Crystal  Symmetry  Case  Theory  Result
calomel (dimercury dichloride)  -  on the r2SCAN+rVV10 structure  r²SCANh  calculated least direct gap 3.95 eV
double perovskite YSr₂SbO₆  -  -  HSE06  calculated least direct gap 5.85 eV; calculated band gap with spin-orbit coupling 5.78 eV
orthorhombic Hf₂Al₂Ca₂O₉  Pbcn, no. 60  -  r²SCAN  calculated least direct gap 5.81 eV; calculated band gap with spin-orbit coupling 5.73 eV
triclinic C₃₀H₂₄CoN₄O₈  P1̄, no. 2  -  r²SCAN+rVV10  calculated least direct gap 1.56 eV
monoclinic NpMgKTe₃  P2₁/m, no. 11  -  r²SCAN+rVV10  calculated least direct gap 1.29 eV
monoclinic Ga₂Ag₂TeS₃  C2, no. 5  -  HSE06  calculated least direct gap 1.95 eV
orthorhombic barium zirconium selenide (BaZrSe₃)  Pnma, no. 62  -  HSE06  calculated least direct gap 1.36 eV; calculated band gap with spin-orbit coupling 1.18 eV; calculated least direct gap with spin-orbit coupling 1.18 eV
EuSiN2  I-42d  -  HSE06  calculated least direct gap 2.75 eV
cubic zinc hexafluorostannate (ZnSnF₆)  Fm3̄m, no. 225  -  HSE06  calculated least direct gap 6.03 eV; calculated band gap with spin-orbit coupling 6.03 eV; calculated least direct gap with spin-orbit coupling 6.03 eV
monoclinic Cu₂P₇  C2/m, no. 12  -  HSE06  calculated least direct gap 1.28 eV; calculated band gap with spin-orbit coupling 1.27 eV
rhombohedral SnAs₂Te₄  R3̄m, no. 166  -  HSE06  calculated least direct gap 0.50 eV; calculated band gap with spin-orbit coupling 0.21 eV; calculated least direct gap with spin-orbit coupling 0.43 eV
monoclinic K₂SbB₃O₈  P2₁/c, no. 14  -  r²SCAN  calculated least direct gap 4.66 eV; calculated band gap with spin-orbit coupling 4.61 eV
rhombohedral BiAcCa₂O₆  R3, no. 146  -  HSE06  calculated least direct gap 3.79 eV; calculated band gap with spin-orbit coupling 3.20 eV; calculated least direct gap with spin-orbit coupling 3.71 eV
monoclinic Ti₂Bi₂NaKO₈  P2₁, no. 4  -  HSE06  calculated least direct gap 4.09 eV
RbK2CeF8  I-4m2  -  HSE06  calculated least direct gap 0.42 eV
LiVTe3O12  P2  -  HSE06  calculated least direct gap 3.19 eV; calculated band gap with spin-orbit coupling 3.19 eV; calculated least direct gap with spin-orbit coupling 3.19 eV